crystal & space group & theory & rms displacement at 298 K (N, c) [Å] & rms displacement at 298 K (N, perpendicular to c) [Å] \\
\hline
tetragonal magnesium zinc molybdenum nitride Mg$_{2}$ZnMoN$_{4}$ & I$\bar{4}$2m, no. 121 & DFT (r2SCAN) & 0.076 & 0.073 \\